Simulation summary

Calculations on CaSnBi2 in I-42d (temperature: 300, bands: hse06) with derived from Boltzmann transport at a constant relaxation time (r²SCAN's bands fitted to HSE06's, with spin-orbit coupling), and from Boltzmann transport with scattering in proportion to the density of states (r²SCAN's bands fitted to HSE06's, with spin-orbit coupling) yield an intrinsic (undoped) Seebeck coefficient S at 300 K (consensus of both models) of 49 μV K⁻¹.
With r²SCAN+U, we obtain for GaCrF6 in R-3 a pressure coefficient of the band gap dE_g/dP of 70.4 meV/GPa, a calculated change in band gap per unit volumetric strain of -2.62 eV, a calculated dE_g^dir/d ln V of -2.62 eV, a slope of ln(magnetic moment) vs. ln(volume) of 0.00 and a K of 37.2 GPa.